1. Na2InGaSe4 in I-4: r²SCAN-L unit-cell volume 457.5 Å³, number of formula units Z 2
2. ZnGeP2 in C222: LDA unit-cell volume (8 atoms) 153.3 Å³
3. LaMg2As2 in C2/m: GGA-PBEsol unit-cell volume (10 atoms) 235.7 Å³, volume per atom 23.57 Å³
4. Hg3AsS4Br in P6_3mc: r²SCANh unit-cell volume (18 atoms) 468.2 Å³
5. AgTe2Se in I4/mmm: revPBE+D3(BJ) unit-cell volume 199.0 Å³, number of atoms in the cell 8
6. La2Ni4Ga3Ge in P-4m2: r²SCAN unit-cell volume 172.8 Å³, number of atoms in the cell 10
7. TiSi2 in I4/mcm: GGA-PBEsol unit-cell volume 188.1 Å³, number of atoms in the cell 12, volume per atom 15.68 Å³
8. PtLaGe2 in P2_1/m: r²SCAN unit-cell volume (Z = 2) 169.2 Å³, volume per atom 21.15 Å³